Q: What does r²SCAN give for LaMnGa2Al in I-4m2, #119?
A: The total magnetic moment is 3.87 μB/formula unit.

Task: estimate the r²SCAN result for Hf3TiN2 in Amm2, #38.
Answer: total spin moment per formula unit 0.00 μB

Task: estimate the r2SCAN+rVV10 result for Ag5CuCl8 in I-4, #82.
Answer: total spin moment 1.70 μB/formula unit

Q: What does r²SCAN give for Zr2WRe3 in R-3, #148?
A: The total spin moment is 0.00 μB per formula unit.

Q: What does LDA give for PtNi in C2/m, #12?
A: The net magnetic moment per formula unit is 1.00 μB.

Q: What does r²SCAN give for Mn3Fe2Si3 in P63/mcm, #193?
A: The total magnetic moment is 12.91 μB per formula unit.

Q: What does r2SCAN+SOC give for CoNiCu2 in I-4m2, #119 (remark: another spin order may be lower)?
A: The magnetic moment is 2.28 μB/formula unit.

Task: estimate the PBE result for half-Heusler MnPtBi.
Answer: magnetic moment 4.15 μB per formula unit

Q: What does r2SCAN+rVV10 give for Ti2CSb2 in P-3m1?
A: The total spin moment per formula unit is 0.00 μB.

Task: estimate the r²SCAN result for Ba3Y2P4 in R-3, #148 (remark: the magnetic order is undecided).
Answer: net moment 0.20 μB/formula unit

Q: What does r²SCAN give for Cu3Si in Pm-3m, #221?
A: The magnetic moment is 0.00 μB per formula unit.

Task: estimate the r²SCAN result for Au4Be3 in P4/mmm, #123.
Answer: magnetic moment per formula unit 0.00 μB

Q: What does r²SCAN give for Mn3Co2RhAs3 in Amm2?
A: The magnetic moment is 9.76 μB per formula unit.

Q: What does r²SCAN give for CsIO4 in I41/amd, #141?
A: The total magnetic moment is 0.00 μB per formula unit.

Task: estimate the r²SCAN result for K4BaNp3O12 in Im-3m, #229.
Answer: magnetic moment per formula unit 0.00 μB

Q: What does r²SCAN give for MnCoGa2 in P4/mmm, #123?
A: The total magnetic moment per formula unit is 0.00 μB.

Q: What does r²SCAN give for δ-Ni2Al3 in P-3m1, #164?
A: The net moment is 0.00 μB per formula unit.

Q: What does r²SCAN give for Re3Be2Si4 in Fddd, #70?
A: The net magnetic moment per formula unit is 0.00 μB.

Q: What does PBE0 give for α-cristobalite SiO2 in P41212?
A: The net magnetic moment is 0.00 μB per formula unit.

Task: estimate the r2SCANh result for ZnMnSi2O6 in P21/c, #14.
Answer: total spin moment 0.00 μB per formula unit

Q: What does r2SCAN+rVV10 give for Ac3Si3F2 in Cmcm, #63 (remark: the magnetic order is undecided)?
A: The net magnetic moment per formula unit is 0.75 μB.

Task: estimate the r2SCAN+rVV10 result for GeSiSe4 in P2221, #17.
Answer: total spin moment per formula unit 0.00 μB

Task: estimate the r²SCAN result for Nb9AuIn in I4mm, #107.
Answer: net moment 0.00 μB per formula unit

Task: estimate the PBE+U result for manganosite (MnO).
Answer: net magnetic moment 0.00 μB per formula unit